Computed values

[SevenNet-0 (machine-learned potential)] Zr₄Ag₃In (space group P4/mmm): unit cell volume (8 atoms) = 165.5 Å³
[MACE-MPA-0 (machine-learned potential)] Zr₃Ta₂Si₃ (space group P6₃/mcm): unit-cell volume = 284.7 Å³, number of formula units Z = 2
[revPBE+D3] nickel tantalate (space group P4₂/mnm) (remark: D3 may have made this false): unit-cell volume (18 atoms) = 205.6 Å³
[DFT (PBE)] Ca2CdZnS4 (space group P4/mmm): cell volume V = 170.6 Å³, number of formula units Z = 1
[BEEF-vdW] InGa₃P₃As (space group P3m1): conventional cell volume = 185.6 Å³, number of formula units Z = 1, volume per atom = 23.19 Å³
[DFT (PBEsol)] Sc₂Cu₅NiGe (space group Cm): conventional cell volume = 250.9 Å³, number of formula units Z = 2
[DFT (PBE)] Hf5CrSb9 (space group P4/n): conventional cell volume = 704.7 Å³, number of atoms in the cell = 30
[PET-MAD-S 1.6 (machine-learned potential)] ZrPdIn₅ (space group P4/mmm): cell volume = 155.9 Å³, number of atoms in the cell = 7, volume per atom = 22.27 Å³